When hole carriers in monoclinic barium bismuth oxide Ba4Bi2O (P2_1/m, no. 11) is calculated with HSE06+SOC, the peak thermoelectric power factor per relaxation time at room temperature is 3.4 ×10¹⁰ W/(m K² s), the peak thermoelectric power factor per relaxation time at 600 K is 8.9 ×10¹⁰ W/(m K² s) and the peak thermoelectric power factor per relaxation time at 900 K is 13 ×10¹⁰ W/(m K² s). When orthorhombic PN4H8Cl (Pbcn, no. 60) is calculated with r²SCAN+rVV10, the B0 is 18 GPa.